Simulation summary

At the r²SCAN + SOC level, electron carriers in fluorite-type SrF$_2$ shows a Seebeck coefficient at 900 K (doping 1e+18 per cm³) of -554 μV/K, a Seebeck coefficient at 900 K (doping 1e+19 per cm³) of -357 μV/K and a Seebeck coefficient at 900 K (doping 1e+20 per cm³) of -172 μV/K.
According to SevenNet-l3i5 (machine-learned potential), Cs2PbF2Cl2 in I4/mmm has a lowest optical phonon at the zone centre (negative if imaginary) of 34.11 cm⁻¹.
At the r²SCAN+rVV10 with HSE06 band edges level, Li$_2$S (110) [Fm-3m] deposited on GaN (110) [F-43m] shows a valence offset (film less substrate) of -0.0574 eV and a conduction offset (film less substrate) of 1.26 eV.
At the DFT-r2SCAN level, Pd9CuSb2 in P4/mmm shows a unscreened plasma energy of free electrons of 2.87 eV, a least unscreened plasma energy over polarisations of 2.66 eV, a plasmonic quality −ε1/ε2 at 633 nm of 0.33, a sunlight absorbed by an opaque piece of 34 %, a daylight through a 10 nm film of 18 % and a width of hyperbolic range of 0.00 eV.